Computed values

crystal; space group; theory; undoped thermopower S at 900 K with relaxation time inversely proportional to the DOS [μV K⁻¹]
AgCd2AlO4; I-42m, tetragonal; HSE06 + spin-orbit coupling; -707